Calculated properties

We ran DFT (PBEsol) on paraelectric LiNbO3 in R-3c and found that its unit cell volume (hexagonal axes, Z = 6) is 320.1 Å³.

We ran GFN1-xTB (tight binding) on GeSi3C6 in R3m, no. 160 and found that its cell volume (hexagonal axes) is 319.6 Å³ and its number of formula units Z is 3.

When 2H-molybdenum ditelluride in P63/mmc, no. 194 is calculated with rVV10, the volume of the unit cell is 159.5 Å³ and the number of formula units Z is 2.

We ran hybrid DFT (HSE06) on Ag4KCsRb2Se4 in C2/m, no. 12 and found that its unit cell volume is 734.2 Å³ and its number of formula units Z is 2.

When SnMg4SiO8 in F-43m, no. 216 is calculated with DFT (PBE), the unit cell volume is 610.9 Å³, the number of formula units Z is 4 and the volume per atom is 10.91 Å³.

When C14 Laves phase Fe2Ti in P63/mmc, no. 194 is calculated with DFT (PBE) (remark: doubtful), the unit cell volume is 152.6 Å³ and the number of atoms in the cell is 12.

When Pb2KRbSb2 in P4mm, no. 99 is calculated with vdW-DF2, the conventional cell volume (6 atoms) is 261.6 Å³.

We ran DFT (LDA) on half-Heusler ScPtSb in F-43m and found that its unit-cell volume (Z = 4) is 244.3 Å³.

When orthorhombic magnesium silicon nitride in Pna21, no. 33 is calculated with DFT (PBE), the conventional cell volume is 173.6 Å³, the number of formula units Z is 4 and the volume per atom is 10.85 Å³.

When V6SnSb in Pm-3 is calculated with DFT (PBE), the conventional cell volume is 121.1 Å³ and the number of formula units Z is 1.

When In4HfO8 in C2/m is calculated with DFT (LDA), the unit-cell volume (Z = 2) is 374.6 Å³ and the volume per atom is 14.41 Å³.

When Ga4InAs3Sb2 in R3m, no. 160 is calculated with DFT (PBEsol), the unit-cell volume (hexagonal axes) is 783.5 Å³ and the number of formula units Z is 3.

We ran r2SCAN+SOC on ZnLiCsF6 in P312, no. 149 and found that its volume of the conventional unit cell (Z = 1) is 147.7 Å³.

When Ga2AlAg3Se6 in C2, no. 5 is calculated with DFT (PBEsol), the volume of the conventional unit cell is 581.0 Å³, the number of atoms in the cell is 24 and the volume per atom is 24.21 Å³.

When AgSi2P3 in Cm, no. 8 is calculated with SevenNet-l3i5 (machine-learned potential), the unit cell volume is 232.2 Å³, the number of atoms in the cell is 12 and the volume per atom is 19.35 Å³.

We ran DFT (r2SCAN) on AgNbHf in P4/nmm, no. 129 and found that its cell volume V (Z = 2) is 113.1 Å³.

We ran DFT (r2SCAN) on copper(I) chloride in I41/amd, no. 141 and found that its cell volume (Z = 8) is 341.9 Å³.

We ran r2SCAN+rVV10 on HfSe3 in P21/m and found that its cell volume is 188.8 Å³ and its number of atoms in the cell is 8.

We ran DFT (PBEsol) on SnP2 in Pa-3, no. 205 and found that its unit-cell volume (12 atoms) is 249.4 Å³ and its volume per atom is 20.78 Å³.

We ran DFT (PBEsol) on LaCuAg3Si2 in Amm2 and found that its conventional cell volume is 247.1 Å³, its number of formula units Z is 2 and its volume per atom is 17.65 Å³.

When cesium tetratitanate in C2/m, no. 12 is calculated with hybrid DFT (HSE06), the unit-cell volume is 905.4 Å³ and the number of atoms in the cell is 60.

When Ga5ScN6 in R3 is calculated with GFN1-xTB (tight binding), the volume of the conventional unit cell (hexagonal axes) is 441.7 Å³ and the number of atoms in the cell is 36.

We ran DFT (PBEsol) on BiMg2KRbSb in Aem2, no. 39 and found that its unit-cell volume (48 atoms) is 1596 Å³.

We ran DFT (r2SCAN) on Al11Ba3 in Immm, no. 71 and found that its cell volume (28 atoms) is 660.8 Å³.

We ran MACE-MPA-0 (machine-learned potential) on SnNiMn2 in P4/mmm, no. 123 and found that its unit-cell volume (Z = 1) is 58.25 Å³.

We ran rigid-ion Morse (force field) on TiSiO4 in P21 and found that its unit cell volume (Z = 2) is 240.1 Å³.

We ran DFT (r2SCAN) on Zr7Ni3 in P63mc and found that its volume of the conventional unit cell (20 atoms) is 391.4 Å³.

When Zr3CN2 in I4/mmm, no. 139 is calculated with PET-OMat-S (machine-learned potential), the unit cell volume (12 atoms) is 149.4 Å³.

When Ge2Ga2Te5 in P-3m1, no. 164 is calculated with rVV10, the volume of the conventional unit cell is 256.9 Å³ and the number of atoms in the cell is 9.

When CoY2BaO5 in Pnma, no. 62 is calculated with r2SCAN+U, the cell volume V is 497.5 Å³ and the number of atoms in the cell is 36.

We ran DFT (r2SCAN) on Cu2CdPb in Fm-3m and found that its unit-cell volume (16 atoms) is 289.5 Å³ and its volume per atom is 18.09 Å³.

We ran DFT (PBEsol) on PbTiBa2O6 in Fm-3m, no. 225 and found that its volume of the unit cell (Z = 4) is 557.8 Å³.